## Sr2YTaO6 (strontium yttrium tantalate) (space group Fm-3m)
r2SCAN meta-GGA results
ΔE_f: -3.40 eV per atom

## Re2SiO6 (space group P-31m)
DFT (PBEsol) results
ΔE_f: -1.96 eV per atom

## F6InY (space group R-3)
SCAN results
remark: doubtful: it includes the strain energy of another functional's geometry
ΔE_f: -3.59 eV per atom

## tetragonal Br5CsPb2 (space group I4/mcm)
r²SCAN0 results
ΔE_f: -1.40 eV per atom

## Al4InN2P3 (space group R3m)
PET-OMAD-S (machine-learned potential) results
ΔE_f: -0.42 eV per atom

## AsInPt2 (space group P-6m2)
r²SCAN+rVV10 results
ΔE_f: -0.42 eV per atom

## Cs2ScInI6 (space group Fm-3m)
r²SCAN+rVV10 results
ΔE_f: -1.39 eV per atom

## Be3MgPo4 (space group P-43m)
r2SCAN meta-GGA results
ΔE_f: -0.23 eV per atom

## Al4Th (space group P6/mmm)
r2SCAN meta-GGA results
ΔE_f: -0.10 eV per atom

## Nb15Ti (space group Pm-3m)
HSE06 hybrid DFT results
ΔE_f: 0.02 eV per atom

## BaLa2O2 (space group I4/mmm)
r²SCAN+rVV10 results
ΔE_f: -2.44 eV per atom

## Cs2NiRhS4 (space group P2/m), superlattice with 1/1 periodicity
HSE06 hybrid DFT results
ΔE_f: -0.76 eV per atom

## GeNi3 (space group Fm-3m)
r2SCAN meta-GGA results
ΔE_f: -0.17 eV per atom
expt.: GeNi3 (Pm-3m): formation enthalpy = -117 kJ/mol

## CuF6Rh (space group C2/m), C2/m chemical order, 33% hetero-pairs
rVV10 results
ΔE_f: -1.57 eV per atom

## Sn5Te6 (space group R-3m)
HSE06+D3 results
ΔE_f: -0.28 eV per atom

## RhS3Ti (space group P21/c)
r²SCAN+rVV10 results
ΔE_f: -1.07 eV per atom

## AlCdGaTi (space group Pmm2), superlattice with 2/2 periodicity
r2SCAN meta-GGA results
ΔE_f: -0.25 eV per atom

## O5RuSr3 (space group Immm)
SevenNet-0 (machine-learned potential) results
ΔE_f: -2.23 eV per atom

## FLaP2Si (space group Pca21)
r2SCAN meta-GGA results
ΔE_f: -1.80 eV per atom

## BaHHgP (space group P4/nmm)
r2SCAN meta-GGA results
ΔE_f: -0.52 eV per atom

## GeK2MgTe4 (space group I-42m)
DFT (PBEsol) results
ΔE_f: -0.68 eV per atom

## BaI5La (space group C2/c)
DFT-LDA results
remark: doubtful: it includes the strain energy of another functional's geometry
ΔE_f: -1.99 eV per atom

## B2V4Zr (space group Cmmm)
r2SCAN meta-GGA results
ΔE_f: -0.48 eV per atom

## Ag2HgS2Se2Si (space group Fmm2)
HSE06 hybrid DFT results
ΔE_f: -0.39 eV per atom

## GaAlSe3 (space group Cmc21)
r²SCAN+D3(BJ) results
ΔE_f: -0.83 eV per atom

## Ti5In3 (space group Cmmm)
r2SCAN meta-GGA results
ΔE_f: -0.21 eV per atom

## Cs2HgTe2 (space group I4/mmm)
r²SCAN+rVV10 results
ΔE_f: -0.88 eV per atom

## ordered Sr0.5Ca0.5HgSn (space group P3m1)
BEEF-vdW results
ΔE_f: -0.43 eV per atom

## Gd2Ni2O5 (space group P4/mmm)
r²SCAN+U results
ΔE_f: -2.39 eV per atom

## argyrodite-type Ag8S6Si (space group Pna21)
BEEF-vdW results
remark: it relaxed far from the starting structure
ΔE_f: -0.22 eV per atom

## Ag2Br6CsY (space group R3)
r²SCAN+rVV10 results
ΔE_f: -1.42 eV per atom

## Al3Hf2Mg (space group P63/mmc)
r2SCAN meta-GGA results
ΔE_f: -0.35 eV per atom